Calculated properties

Calculations on TiSi2-type titanium digermanide with DFT-PBEsol yield a cell volume V (Z = 8) of 372.0 Å³ and a volume per atom of 15.50 Å³.